Calculated properties

We ran DFT (r2SCAN) on HfH3 [Pm-3n] and found that its formation energy is -0.3 eV per atom.
When C$_{10}$H$_{10}$O$_5$Pb [P$\bar{1}$] is calculated with r2SCAN+rVV10, the shear modulus is 9.4 GPa, the Young's modulus is 23.9 GPa, the Poisson ratio is 0.28, the density is 2.78 g/cm³, the hydrostatic bulk modulus is 14.9 GPa and the universal anisotropy index is 2.2.
We ran DFT (r2SCAN) on Bi$_3$TaO$_7$ (bismuth tantalum oxide) [P$\bar{1}$] and found that its elastic constant (C11) is 156 GPa, its elastic constant (C12) is 39.1 GPa, its elastic constant (C13) is 49.6 GPa, its elastic constant (C22) is 119 GPa, its elastic constant (C23) is 69.1 GPa and its elastic constant (C33) is 224 GPa.
We ran DFT (r2SCAN) on Ca$_2$Ni$_2$Si (calcium nickel silicide) [Fdd2] and found that its formation energy is -0.4 eV per atom.